Computed values

Y2CuAl2 in C2/m, monoclinic | r²SCAN | permittivity at 633 nm (ε1) -4.9 | permittivity at 633 nm (ε2) 14
ScAgBi2 in P4/nmm | r²SCAN+rVV10 | permittivity at 633 nm (ε1) -3.8 | permittivity at 633 nm (ε2) 24
BaAuInSn2 in I4mm, tetragonal | r²SCAN | permittivity at 633 nm (ε1) -1.8 | permittivity at 633 nm (ε2) 18
Sc2CrCo3 in P63/mmc, hexagonal | r²SCAN | permittivity at 633 nm (ε1) -2.5 | permittivity at 633 nm (ε2) 25
Hf2NbTe2 in I4/mmm | r²SCAN+rVV10 | permittivity at 633 nm (ε1) 11 | permittivity at 633 nm (ε2) 11
La2Pd4GeSi3 in P-4m2, tetragonal | r²SCAN | permittivity at 633 nm (ε1) -3.5 | permittivity at 633 nm (ε2) 11
Sr2PtCuP2 in P-6m2, hexagonal | r²SCAN | permittivity at 633 nm (ε1) 3.3 | permittivity at 633 nm (ε2) 5.9
ScMgAg in P-62m, hexagonal | r²SCAN | permittivity at 633 nm (ε1) -9.3 | permittivity at 633 nm (ε2) 13
Y2Pt4AgGe3 in P-4m2 | r²SCAN | permittivity at 633 nm (ε1) -2.9 | permittivity at 633 nm (ε2) 9.5
V2C in P-3m1 | r²SCAN | permittivity at 633 nm (ε1) 9.8 | permittivity at 633 nm (ε2) 29
PdGa3Sn in P21/m, monoclinic | r²SCAN | permittivity at 633 nm (ε1) -25 | permittivity at 633 nm (ε2) 38
GST-415 in Immm, orthorhombic | r²SCAN+rVV10 | permittivity at 633 nm (ε1) -34 | permittivity at 633 nm (ε2) 33